tetragonal Mo5 Ta1 Zr2 (space group I4/mmm, #139) was studied in hybrid DFT (HSE06) (remark: without LO-TO splitting), where its highest phonon wavenumber at q = 0 (without LO–TO splitting) equals 246 cm-1.
tetragonal Cd2 Mg1 Se5 Zn2 (space group I-4m2, #119) was studied in DFT (r2SCAN) (remark: without LO-TO splitting), where its highest phonon wavenumber at q = 0 (without LO–TO splitting) equals 321 cm-1.
tetragonal Au2 Ba1 Ga1 Ge1 (space group I-4m2, #119) was studied in SevenNet-0 (machine-learned potential) (remark: without LO-TO splitting), where its highest phonon wavenumber at q = 0 (without LO–TO splitting) equals 142 cm-1.
Within DFT (r2SCAN), Ba2In2O5 (space group C2/c) (remark: has imaginary modes; without LO-TO splitting) is found to have a highest phonon wavenumber at q = 0 (without LO–TO splitting) of 655 cm-1.
Be2CuGaSe4 (space group I-42m) was studied in PBEsol+D3(BJ) (remark: without LO-TO splitting), where its highest phonon wavenumber at q = 0 (without LO–TO splitting) equals 531 cm-1.
Within DFT (PBEsol), FeCo4Ni7 (space group P-1) (remark: without LO-TO splitting) is found to have a highest phonon wavenumber at q = 0 (without LO–TO splitting) of 302 cm-1.
Within SevenNet-0 (machine-learned potential), CuSc2O (space group R3m) (-3% biaxial strain in the (0001) plane) (remark: without LO-TO splitting) is found to have a highest phonon wavenumber at q = 0 (without LO–TO splitting) of 401 cm-1.
orthorhombic B1 Ni1 (space group Cmcm, #63) (uniaxial strain ε = -1.5% along [010]) was studied in HISS (remark: without LO-TO splitting), where its highest phonon wavenumber at q = 0 (without LO–TO splitting) equals 822 cm-1.
Within DFT (PBEsol), tetragonal La2 O2 P1 Sb1 Zn2 (space group P4mm, #99) (uniaxial strain ε = -1.5% along [100]) (remark: without LO-TO splitting) is found to have a highest phonon wavenumber at q = 0 (without LO–TO splitting) of 427 cm-1.
In2Al2PAs3 (space group R3m) (+3.38% shear strain between [1-100] and [11-20]) was studied in DFT (PBEsol) (remark: without LO-TO splitting), where its highest phonon wavenumber at q = 0 (without LO–TO splitting) equals 365 cm-1.
Cu3PS4 (space group Pmn21) was studied in DFT (r2SCAN) (remark: without LO-TO splitting), where its highest phonon wavenumber at q = 0 (without LO–TO splitting) equals 496 cm-1. In the lab, Cu3PS4 (Pmn21) shows a highest zone-centre phonon of 539 cm⁻¹ (298 K, A' mode, IR and Raman).
Within PET-MAD-S 1.6 (machine-learned potential), Ga8PAs4Sb3 (space group R3m) (remark: without LO-TO splitting) is found to have a highest phonon wavenumber at q = 0 (without LO–TO splitting) of 361 cm-1.